{"compound": "Cu3AsSeS3", "space_group": "Cm, No. 8", "method": "r2SCAN", "Cv (T = 50 K) [J/(mol K)]": 59.2, "Cv (T = 100 K) [J/(mol K)]": 118.4, "Cv (T = 200 K) [J/(mol K)]": 169.6, "Cv (T = 298 K) [J/(mol K)]": 184.8, "Cv (T = 600 K) [J/(mol K)]": 196.0, "Cv (T = 1000 K) [J/(mol K)]": 198.4}
{"compound": "Cs3(HSeO4)(SeO4)", "space_group": "P2_1/m, No. 11", "method": "r2SCAN", "Cv (T = 50 K) [J/(mol K)]": 113, "Cv (T = 100 K) [J/(mol K)]": 167, "Cv (T = 200 K) [J/(mol K)]": 223, "Cv (T = 298 K) [J/(mol K)]": 258, "Cv (T = 600 K) [J/(mol K)]": 309, "Cv (T = 1000 K) [J/(mol K)]": 330}
{"compound": "sodium bismuth oxide (Na3BiO3)", "space_group": "I-43m, No. 217", "method": "r2SCAN", "Cv (T = 50 K) [J/(mol K)]": 31.5, "Cv (T = 100 K) [J/(mol K)]": 81.2, "Cv (T = 200 K) [J/(mol K)]": 131.6, "Cv (T = 298 K) [J/(mol K)]": 150.5, "Cv (T = 600 K) [J/(mol K)]": 168.0, "Cv (T = 1000 K) [J/(mol K)]": 172.2}
{"compound": "barium neodymium zinc sulfide (BaNd2ZnS5)", "space_group": "I4/mcm, No. 140", "method": "r2SCAN", "Cv (T = 50 K) [J/(mol K)]": 73.8, "Cv (T = 100 K) [J/(mol K)]": 144.0, "Cv (T = 200 K) [J/(mol K)]": 194.4, "Cv (T = 298 K) [J/(mol K)]": 209.7, "Cv (T = 600 K) [J/(mol K)]": 220.5, "Cv (T = 1000 K) [J/(mol K)]": 223.2}
{"compound": "CaZnGe2N4", "space_group": "I-4, No. 82", "method": "r2SCAN", "Cv (T = 50 K) [J/(mol K)]": 20.8, "Cv (T = 100 K) [J/(mol K)]": 58.4, "Cv (T = 200 K) [J/(mol K)]": 112.8, "Cv (T = 298 K) [J/(mol K)]": 144.8, "Cv (T = 600 K) [J/(mol K)]": 181.6, "Cv (T = 1000 K) [J/(mol K)]": 192.8}
{"compound": "Na4FePtO6", "space_group": "C2", "method": "r2SCAN+U", "Cv (T = 50 K) [J/(mol K)]": 28, "Cv (T = 100 K) [J/(mol K)]": 96, "Cv (T = 200 K) [J/(mol K)]": 198, "Cv (T = 298 K) [J/(mol K)]": 244, "Cv (T = 600 K) [J/(mol K)]": 283, "Cv (T = 1000 K) [J/(mol K)]": 294}
{"compound": "BaCuScTe2Se", "space_group": "Cmcm, No. 63", "method": "r2SCAN+rVV10", "Cv (T = 50 K) [J/(mol K)]": 67.8, "Cv (T = 100 K) [J/(mol K)]": 115.8, "Cv (T = 200 K) [J/(mol K)]": 139.8, "Cv (T = 298 K) [J/(mol K)]": 145.2, "Cv (T = 600 K) [J/(mol K)]": 148.2, "Cv (T = 1000 K) [J/(mol K)]": 149.4}
{"compound": "potassium silver fluoride (KAgF4)", "space_group": "I4/mcm, No. 140", "method": "r2SCAN", "Cv (T = 50 K) [J/(mol K)]": 41.4, "Cv (T = 100 K) [J/(mol K)]": 78.6, "Cv (T = 200 K) [J/(mol K)]": 114.0, "Cv (T = 298 K) [J/(mol K)]": 129.6, "Cv (T = 600 K) [J/(mol K)]": 143.4, "Cv (T = 1000 K) [J/(mol K)]": 147.6}
{"compound": "Na2BeB2O5", "space_group": "C2/c, No. 15", "method": "r2SCAN", "Cv (T = 50 K) [J/(mol K)]": 21, "Cv (T = 100 K) [J/(mol K)]": 62, "Cv (T = 200 K) [J/(mol K)]": 116, "Cv (T = 298 K) [J/(mol K)]": 152, "Cv (T = 600 K) [J/(mol K)]": 208, "Cv (T = 1000 K) [J/(mol K)]": 232}
{"compound": "langasite-type Sr3Ga3NbSi2O14", "method": "r2SCAN", "Cv (T = 50 K) [J/(mol K)]": 76, "Cv (T = 100 K) [J/(mol K)]": 189, "Cv (T = 200 K) [J/(mol K)]": 334, "Cv (T = 298 K) [J/(mol K)]": 416, "Cv (T = 600 K) [J/(mol K)]": 520, "Cv (T = 1000 K) [J/(mol K)]": 552}
{"compound": "BaZnSi", "space_group": "P63/mmc", "method": "r2SCAN", "Cv (T = 50 K) [J/(mol K)]": 29.4, "Cv (T = 100 K) [J/(mol K)]": 52.5, "Cv (T = 200 K) [J/(mol K)]": 67.2, "Cv (T = 298 K) [J/(mol K)]": 71.1, "Cv (T = 600 K) [J/(mol K)]": 73.8, "Cv (T = 1000 K) [J/(mol K)]": 74.4}
{"compound": "Tm4RhIn intermetallic", "space_group": "F-43m, No. 216", "method": "r2SCAN", "Cv (T = 50 K) [J/(mol K)]": 82.8, "Cv (T = 100 K) [J/(mol K)]": 126.6, "Cv (T = 200 K) [J/(mol K)]": 143.4, "Cv (T = 298 K) [J/(mol K)]": 147.0, "Cv (T = 600 K) [J/(mol K)]": 148.8, "Cv (T = 1000 K) [J/(mol K)]": 149.4}
{"compound": "V(PO4)F", "space_group": "C2/c, No. 15", "method": "r2SCAN+U", "Cv (T = 50 K) [J/(mol K)]": 12.6, "Cv (T = 100 K) [J/(mol K)]": 41.3, "Cv (T = 200 K) [J/(mol K)]": 87.5, "Cv (T = 298 K) [J/(mol K)]": 115.5, "Cv (T = 600 K) [J/(mol K)]": 152.6, "Cv (T = 1000 K) [J/(mol K)]": 165.2}
{"compound": "Ba2CuAsO", "space_group": "P21/m", "method": "r2SCAN+rVV10", "Cv (T = 50 K) [J/(mol K)]": 50.0, "Cv (T = 100 K) [J/(mol K)]": 88.5, "Cv (T = 200 K) [J/(mol K)]": 112.0, "Cv (T = 298 K) [J/(mol K)]": 118.5, "Cv (T = 600 K) [J/(mol K)]": 123.0, "Cv (T = 1000 K) [J/(mol K)]": 124.0}
{"compound": "Ag2TeSe2S", "space_group": "Cc", "method": "r2SCAN+rVV10", "Cv (T = 50 K) [J/(mol K)]": 75.0, "Cv (T = 100 K) [J/(mol K)]": 114.6, "Cv (T = 200 K) [J/(mol K)]": 138.0, "Cv (T = 298 K) [J/(mol K)]": 144.0, "Cv (T = 600 K) [J/(mol K)]": 148.2, "Cv (T = 1000 K) [J/(mol K)]": 149.4}
{"compound": "strontium palladium arsenide (SrPdAs)", "space_group": "P6_3/mmc, No. 194", "method": "r2SCAN", "Cv (T = 50 K) [J/(mol K)]": 34.8, "Cv (T = 100 K) [J/(mol K)]": 57.9, "Cv (T = 200 K) [J/(mol K)]": 69.6, "Cv (T = 298 K) [J/(mol K)]": 72.3, "Cv (T = 600 K) [J/(mol K)]": 74.1, "Cv (T = 1000 K) [J/(mol K)]": 74.7}
{"compound": "chromium oxide (Cr3O4)", "space_group": "I4_1/amd, No. 141", "method": "r2SCAN+U", "Cv (T = 50 K) [J/(mol K)]": 11.9, "Cv (T = 100 K) [J/(mol K)]": 39.9, "Cv (T = 200 K) [J/(mol K)]": 95.9, "Cv (T = 298 K) [J/(mol K)]": 128.8, "Cv (T = 600 K) [J/(mol K)]": 161.0, "Cv (T = 1000 K) [J/(mol K)]": 169.4}
{"compound": "CuBF4", "space_group": "P21/c", "method": "r2SCAN", "Cv (T = 50 K) [J/(mol K)]": 34.8, "Cv (T = 100 K) [J/(mol K)]": 59.4, "Cv (T = 200 K) [J/(mol K)]": 88.8, "Cv (T = 298 K) [J/(mol K)]": 106.8, "Cv (T = 600 K) [J/(mol K)]": 133.2, "Cv (T = 1000 K) [J/(mol K)]": 142.8}
{"compound": "cesium scandium chloride (Cs3Sc2Cl9)", "space_group": "R-3c, No. 167", "method": "r2SCAN+rVV10", "Cv (T = 50 K) [J/(mol K)]": 148, "Cv (T = 100 K) [J/(mol K)]": 244, "Cv (T = 200 K) [J/(mol K)]": 311, "Cv (T = 298 K) [J/(mol K)]": 330, "Cv (T = 600 K) [J/(mol K)]": 344, "Cv (T = 1000 K) [J/(mol K)]": 347}
{"compound": "NiP2O6", "space_group": "C2/c, No. 15", "method": "r2SCAN+U", "Cv (T = 50 K) [J/(mol K)]": 15.3, "Cv (T = 100 K) [J/(mol K)]": 50.4, "Cv (T = 200 K) [J/(mol K)]": 106.2, "Cv (T = 298 K) [J/(mol K)]": 140.4, "Cv (T = 600 K) [J/(mol K)]": 189.9, "Cv (T = 1000 K) [J/(mol K)]": 209.7}
{"compound": "vacancy-ordered double perovskite Cs2TeBr6", "space_group": "Fm-3m, No. 225", "method": "r2SCAN+rVV10", "Cv (T = 50 K) [J/(mol K)]": 144.0, "Cv (T = 100 K) [J/(mol K)]": 193.5, "Cv (T = 200 K) [J/(mol K)]": 215.1, "Cv (T = 298 K) [J/(mol K)]": 220.5, "Cv (T = 600 K) [J/(mol K)]": 223.2, "Cv (T = 1000 K) [J/(mol K)]": 224.1}
{"compound": "molybdenum nickel phosphide (MoNiP2)", "space_group": "P6_3/mmc, No. 194", "method": "r2SCAN", "Cv (T = 50 K) [J/(mol K)]": 10.8, "Cv (T = 100 K) [J/(mol K)]": 38.0, "Cv (T = 200 K) [J/(mol K)]": 72.8, "Cv (T = 298 K) [J/(mol K)]": 86.0, "Cv (T = 600 K) [J/(mol K)]": 96.0, "Cv (T = 1000 K) [J/(mol K)]": 98.4}
{"compound": "Ca2InN", "space_group": "Cmcm", "method": "r2SCAN", "Cv (T = 50 K) [J/(mol K)]": 26.0, "Cv (T = 100 K) [J/(mol K)]": 53.6, "Cv (T = 200 K) [J/(mol K)]": 80.4, "Cv (T = 298 K) [J/(mol K)]": 89.6, "Cv (T = 600 K) [J/(mol K)]": 97.2, "Cv (T = 1000 K) [J/(mol K)]": 98.8}
{"compound": "strontium calcium sulfide (Sr2CaS3)", "space_group": "P-3m1, No. 164", "method": "r2SCAN+rVV10", "Cv (T = 50 K) [J/(mol K)]": 34.8, "Cv (T = 100 K) [J/(mol K)]": 90.0, "Cv (T = 200 K) [J/(mol K)]": 129.6, "Cv (T = 298 K) [J/(mol K)]": 140.4, "Cv (T = 600 K) [J/(mol K)]": 147.0, "Cv (T = 1000 K) [J/(mol K)]": 148.8}
{"compound": "Al4VO7", "space_group": "Cmcm", "method": "r2SCAN+U", "Cv (T = 50 K) [J/(mol K)]": 17, "Cv (T = 100 K) [J/(mol K)]": 64, "Cv (T = 200 K) [J/(mol K)]": 143, "Cv (T = 298 K) [J/(mol K)]": 196, "Cv (T = 600 K) [J/(mol K)]": 264, "Cv (T = 1000 K) [J/(mol K)]": 286}
{"compound": "Na4(AsO4)(OH)", "space_group": "Pnma, No. 62", "method": "r2SCAN", "Cv (T = 50 K) [J/(mol K)]": 42, "Cv (T = 100 K) [J/(mol K)]": 108, "Cv (T = 200 K) [J/(mol K)]": 178, "Cv (T = 298 K) [J/(mol K)]": 211, "Cv (T = 600 K) [J/(mol K)]": 248, "Cv (T = 1000 K) [J/(mol K)]": 260}
{"compound": "barium yttrium iron oxide (Ba2YFeO6)", "space_group": "Fm-3m, No. 225", "method": "r2SCAN+U", "Cv (T = 50 K) [J/(mol K)]": 38, "Cv (T = 100 K) [J/(mol K)]": 97, "Cv (T = 200 K) [J/(mol K)]": 171, "Cv (T = 298 K) [J/(mol K)]": 205, "Cv (T = 600 K) [J/(mol K)]": 236, "Cv (T = 1000 K) [J/(mol K)]": 245}
{"compound": "Nb2CS2", "space_group": "R-3m", "method": "r2SCAN+rVV10", "Cv (T = 50 K) [J/(mol K)]": 13.0, "Cv (T = 100 K) [J/(mol K)]": 45.0, "Cv (T = 200 K) [J/(mol K)]": 85.0, "Cv (T = 298 K) [J/(mol K)]": 102.5, "Cv (T = 600 K) [J/(mol K)]": 118.0, "Cv (T = 1000 K) [J/(mol K)]": 122.5}
{"compound": "monazite-type PuPO4", "method": "r2SCAN", "Cv (T = 50 K) [J/(mol K)]": 21.0, "Cv (T = 100 K) [J/(mol K)]": 48.0, "Cv (T = 200 K) [J/(mol K)]": 81.0, "Cv (T = 298 K) [J/(mol K)]": 101.4, "Cv (T = 600 K) [J/(mol K)]": 130.8, "Cv (T = 1000 K) [J/(mol K)]": 142.2}
{"compound": "wurtz-stannite Ag2CdGeS4", "method": "r2SCAN", "Cv (T = 50 K) [J/(mol K)]": 72.0, "Cv (T = 100 K) [J/(mol K)]": 120.0, "Cv (T = 200 K) [J/(mol K)]": 167.2, "Cv (T = 298 K) [J/(mol K)]": 183.2, "Cv (T = 600 K) [J/(mol K)]": 195.2, "Cv (T = 1000 K) [J/(mol K)]": 197.6}
{"compound": "magnesium rhodium ruthenium oxide (MgRh2RuO6)", "space_group": "R3, No. 146", "method": "r2SCAN", "Cv (T = 50 K) [J/(mol K)]": 16, "Cv (T = 100 K) [J/(mol K)]": 58, "Cv (T = 200 K) [J/(mol K)]": 137, "Cv (T = 298 K) [J/(mol K)]": 183, "Cv (T = 600 K) [J/(mol K)]": 229, "Cv (T = 1000 K) [J/(mol K)]": 242}
{"compound": "zinc nickel fluoride (ZnNi2F6)", "space_group": "P4_2/mnm, No. 136", "method": "r2SCAN+U", "Cv (T = 50 K) [J/(mol K)]": 27.9, "Cv (T = 100 K) [J/(mol K)]": 85.5, "Cv (T = 200 K) [J/(mol K)]": 159.3, "Cv (T = 298 K) [J/(mol K)]": 189.9, "Cv (T = 600 K) [J/(mol K)]": 215.1, "Cv (T = 1000 K) [J/(mol K)]": 220.5}